First-principles data

Formula & Symmetry & Functional & Result \\
\hline
Ac4Se2TeSH4 & C2/m & DFT (PBEsol) & unit cell volume 517.7 Å³; number of formula units Z 2 \\
LaYRu4B4 & F222 & DFT (r2SCAN) & volume of the conventional unit cell 588.8 Å³; number of formula units Z 4; volume per atom 14.72 Å³ \\
Au$_3$LaO$_6$ & No. 166 & r2SCAN+rVV10 & volume of the unit cell (hexagonal axes) 477.3 Å³; number of formula units Z 3 \\
AlIn$_4$PSb$_4$ & No. 160 & DFT (r2SCAN) & volume of the unit cell (hexagonal axes) 962.6 Å³; number of atoms in the cell 30; volume per atom 32.09 Å³ \\
cesium tetrafluoroarsenate(III) & No. 5 & DFT (r2SCAN) & cell volume V (12 atoms) 255.7 Å³; volume per atom 21.31 Å³ \\
GaBa & No. 2 & DFT (r2SCAN) & unit-cell volume 267.8 Å³; number of formula units Z 4; volume per atom 33.47 Å³ \\
Zn$_3$AuCu$_2$ & No. 71 & DFT (r2SCAN) & volume of the conventional unit cell (24 atoms) 325.7 Å³ \\
In$_2$BC$_2$ & No. 139 & HSE12 & volume of the conventional unit cell (Z = 2) 132.8 Å³; volume per atom 13.28 Å³ \\
CsO$_4$RbSb$_2$ & C2 & DFT (r2SCAN) & cell volume V 365.4 Å³; number of formula units Z 2 \\
Ga$_3$SrGe & No. 107 & DFT-LDA & cell volume (Z = 2) 203.0 Å³ \\
HgZr$_4$GeC$_2$ & No. 187 & PET-MAD-S 1.6 (machine-learned potential) & unit cell volume (8 atoms) 138.5 Å³ \\
Si2ON2 & Cmc21 & PBE0 & conventional cell volume (Z = 4) 237.8 Å³; volume per atom 11.89 Å³ \\
NbTaC$_2$ & No. 187 & SevenNet-l3i5 (machine-learned potential) & conventional cell volume 46.88 Å³; number of formula units Z 1; volume per atom 11.72 Å³ \\
Sn$_6$HgPb$_3$Ca$_{19}$As$_8$Se$_{16}$ & No. 166 & r2SCAN+rVV10 & volume of the unit cell (hexagonal axes) 4268 Å³; number of formula units Z 3 \\
scandium aluminate & No. 148 & TM & unit cell volume (hexagonal axes, Z = 6) 303.9 Å³; volume per atom 10.13 Å³ \\
Bi$_3$Hf$_2$Sb$_3$ & No. 8 & HISS & conventional cell volume (Z = 2) 413.9 Å³; volume per atom 25.87 Å³ \\
Al$_6$GaInN$_8$ & No. 6 & PET-MAD-S 1.6 (machine-learned potential) & unit-cell volume (16 atoms) 178.2 Å³; volume per atom 11.14 Å³ \\
TaHoEu$_2$O$_6$ & No. 14 & DFT (r2SCAN) & unit cell volume 276.4 Å³; number of formula units Z 2 \\
Al$_6$Co$_2$RhRu$_3$ & No. 8 & DFT (PBE) & volume of the conventional unit cell (24 atoms) 309.9 Å³ \\
Ru$_3$Co & No. 187 & DFT (r2SCAN) & unit cell volume 155.4 Å³; number of formula units Z 3; volume per atom 12.95 Å³ \\
Ta$_2$LaLiO$_7$ & No. 119 & PET-OMat-S (machine-learned potential) & conventional cell volume 307.4 Å³; number of formula units Z 2 \\
Ir$_5$WTi$_6$ & No. 65 & hybrid DFT (HSE06) & cell volume V 356.0 Å³; number of atoms in the cell 24; volume per atom 14.83 Å³ \\
CaTe$_2$ & No. 140 & r2SCAN-L & unit cell volume (Z = 4) 374.9 Å³ \\
Al$_6$P$_5$As & No. 156 & vdW-DF-C09 & volume of the conventional unit cell (Z = 1) 255.9 Å³ \\
strontium oxide & No. 194 & rigid-ion Morse (force field) & conventional cell volume (Z = 2) 68.66 Å³ \\
GaIn$_3$As$_2$Sb$_2$ & No. 115 & DFT (PBE) & unit cell volume (8 atoms) 251.3 Å³ \\
Ca2NBr & R-3m & r2SCAN+rVV10 & volume of the conventional unit cell (hexagonal axes, 12 atoms) 240.8 Å³ \\
In$_2$BeF$_4$ & No. 62 & DFT (r2SCAN) & cell volume V (Z = 4) 495.9 Å³ \\
Sc$_4$ZnCdO$_8$ & No. 216 & DFT (PBEsol) & volume of the conventional unit cell 693.4 Å³; number of formula units Z 4 \\
Ru$_3$CoMg$_6$ & No. 155 & DFT (r2SCAN) & cell volume V (hexagonal axes, 60 atoms) 981.6 Å³ \\
CoNbB$_2$ & No. 62 & DFT (r2SCAN) & cell volume V 153.4 Å³; number of atoms in the cell 16 \\
KCl2 & C2/m & DFT (r2SCAN) & unit cell volume 385.4 Å³; number of atoms in the cell 12; volume per atom 32.12 Å³ \\